{"compound": "CaGeO3 perovskite", "space_group": "Pnma", "system": "Ca_{i}, at the defect's most favorable μ limit", "method": "r²SCAN with HSE06 band edges", "remark": "further charges may be stable", "E_form (EF at midgap) [eV]": 5.22}
{"compound": "BiZn2VO6", "space_group": "P-1", "system": "Sn_{Bi}, at the defect's most favorable μ limit", "method": "r²SCAN with HSE06 band edges", "remark": "further charges may be stable", "E_form (EF at midgap) [eV]": 1.19}
{"compound": "Sr4SeS3", "space_group": "C2/m", "system": "F_{S}, 4i site at (0.25, 0, 0.75), under the growth conditions most favorable for the defect", "method": "r²SCAN+rVV10 with HSE06 band edges", "E_form (EF at midgap) [eV]": -0.33}
{"compound": "CaB5O8(OH)·H2O", "space_group": "P2_1/c", "system": "H_{i}, at the defect's most favorable μ limit", "method": "r²SCAN+rVV10 with HSE06 band edges", "E_form (EF at midgap) [eV]": 1.18}
{"compound": "sinoite (Si2ON2)", "system": "substitutional vanadium impurity at the Si site, at the defect's most favorable μ limit", "method": "r²SCAN with HSE06 band edges", "E_form (EF at midgap) [eV]": 1.97}
{"compound": "InBr3", "space_group": "R-3", "system": "In_{i}, at the defect's most favorable μ limit", "method": "r²SCAN+rVV10 with HSE06 band edges", "remark": "further charges may be stable", "E_form (EF at midgap) [eV]": 0.39}
{"compound": "orthorhombic-I ZrO2", "system": "V_{Zr}, at the defect's most favorable μ limit", "method": "r²SCAN with HSE06 band edges", "remark": "further charges may be stable", "E_form (EF at midgap) [eV]": 3.17}
{"compound": "ferroelectric LiTaO3", "system": "V_{Ta}, at the defect's most favorable μ limit", "method": "r²SCAN with HSE06 band edges", "E_form (EF at midgap) [eV]": 4.70}
{"compound": "MgInAlTe4", "space_group": "I-4", "system": "V_{Te}, at the defect's most favorable μ limit", "method": "r²SCAN+rVV10 with HSE06 band edges", "E_form (EF at midgap) [eV]": 2.09}
{"compound": "InGa2As3", "space_group": "Cc", "system": "Ga on In's site, in the growth that favours it most", "method": "r²SCAN+rVV10 with HSE06 band edges", "E_form (EF at midgap) [eV]": 0.03}
{"compound": "LaCuTeS", "space_group": "P2_1/c", "system": "V_{S}, at the defect's most favorable μ limit", "method": "r²SCAN with HSE06 band edges", "remark": "further charges may be stable", "E_form (EF at midgap) [eV]": 2.47}
{"compound": "enargite-type Cu3PS4", "system": "Cu_{i}, at the defect's most favorable μ limit", "method": "r²SCAN with HSE06 band edges", "remark": "further charges may be stable", "E_form (EF at midgap) [eV]": 1.66}
{"compound": "Ca4Al2Si2O11", "space_group": "C2", "system": "Al vacancy, in the growth that favours it most", "method": "r²SCAN with HSE06 band edges", "remark": "further charges may be stable", "E_form (EF at midgap) [eV]": 0.08}
{"compound": "CuZn2AlS4", "space_group": "I-42m", "system": "V_{Zn}, at the defect's most favorable μ limit", "method": "r²SCAN with HSE06 band edges", "remark": "further charges may be stable", "E_form (EF at midgap) [eV]": 0.38}
{"compound": "MgCdTe2", "space_group": "P-4m2", "system": "Li on Cd's site, in the growth that favours it most", "method": "r²SCAN+rVV10 with HSE06 band edges", "remark": "further charges may be stable", "E_form (EF at midgap) [eV]": 0.22}
{"compound": "Au3ScO6", "space_group": "P-1", "system": "Cr_{Sc}, equilibrated with the crystal's decomposition phases", "method": "r²SCAN with HSE06 band edges", "E_form (EF at midgap) [eV]": 0.81}
{"compound": "tetradymite (Bi2Te2S)", "space_group": "R-3m", "system": "Te on Bi's site, in the growth that favours it most", "method": "r²SCAN+rVV10 with HSE06 band edges", "remark": "further charges may be stable", "E_form (EF at midgap) [eV]": 0.49}
{"compound": "cubic In2O3", "system": "F_{i}, at the defect's most favorable μ limit", "method": "r²SCAN with HSE06 band edges", "remark": "further charges may be stable", "E_form (EF at midgap) [eV]": 2.16}
{"compound": "mullite-type Bi2Al4O9", "system": "Bi_{i}, at the defect's most favorable μ limit", "method": "r²SCAN with HSE06 band edges", "remark": "further charges may be stable", "E_form (EF at midgap) [eV]": 4.37}
{"compound": "YAlO3", "space_group": "Pnma", "system": "H_{i}, at the defect's most favorable μ limit", "method": "r²SCAN with HSE06 band edges", "E_form (EF at midgap) [eV]": 2.49}
{"compound": "CuAu-ordered CuInS2", "system": "S_{i}, at the defect's most favorable μ limit", "method": "r²SCAN with HSE06 band edges", "remark": "further charges may be stable", "E_form (EF at midgap) [eV]": 1.78}
{"compound": "matlockite-type SrClF", "system": "Cl_{F}, at the defect's most favorable μ limit", "method": "r²SCAN with HSE06 band edges", "remark": "further charges may be stable", "E_form (EF at midgap) [eV]": 1.10}
{"compound": "LaSbS2Br2", "space_group": "P2_1/c", "system": "H_{i}, at the defect's most favorable μ limit", "method": "r²SCAN+rVV10 with HSE06 band edges", "E_form (EF at midgap) [eV]": 1.27}
{"compound": "Mg3N2", "space_group": "Ia-3", "system": "Pm on Mg's site, in the growth that favours it most", "method": "r²SCAN with HSE06 band edges", "remark": "further charges may be stable", "E_form (EF at midgap) [eV]": 0.80}
{"compound": "C6H5Cu2N5", "space_group": "P2_1/c", "system": "V_{N}, 4e site (0.36, 0.67, 0.88), in equilibrium with the decomposition products of the host", "method": "r²SCAN+rVV10 with HSE06 band edges", "remark": "further charges may be stable", "E_form (EF at midgap) [eV]": 1.36}
{"compound": "Nd(IO3)3", "space_group": "P2_1/c", "system": "Mg_{Nd}, equilibrated with the crystal's decomposition phases", "method": "r²SCAN with HSE06 band edges", "remark": "further charges may be stable", "E_form (EF at midgap) [eV]": 1.21}
{"compound": "LiInMo3O8", "space_group": "P3m1", "system": "V_{Li}, at the defect's most favorable μ limit", "method": "r²SCAN with HSE06 band edges", "remark": "further charges may be stable", "E_form (EF at midgap) [eV]": 0.30}
{"compound": "C5H5AgClN3O3", "space_group": "P21212", "system": "H vacancy, site 4c at 0.26 0.53 0.7, in equilibrium with the phases into which the crystal would decompose", "method": "r²SCAN+rVV10 with HSE06 band edges", "E_form (EF at midgap) [eV]": 1.52}
{"compound": "KZn2(BO3)Cl2", "space_group": "R32", "system": "Pm on Zn's site, in the growth that favours it most", "method": "r²SCAN with HSE06 band edges", "remark": "further charges may be stable", "E_form (EF at midgap) [eV]": 1.34}
{"compound": "Cd2SnSiP4", "space_group": "I-4", "system": "V_{P}, at the defect's most favorable μ limit", "method": "r²SCAN with HSE06 band edges", "E_form (EF at midgap) [eV]": 1.88}
{"compound": "Ga8SbAs7", "space_group": "F-43m", "system": "O_{As}, Wyckoff position 24g (0.0, 0.25, 0.25), chemical potential limit giving the lowest defect formation energy", "method": "r²SCAN with HSE06 band edges", "E_form (EF at midgap) [eV]": 2.38}
{"compound": "K2LiInAs2", "space_group": "Cmce", "system": "Ba on K's site, site 8f at 0 0.17 0.73, in the growth that favours it most", "method": "r²SCAN+rVV10 with HSE06 band edges", "E_form (EF at midgap) [eV]": 0.17}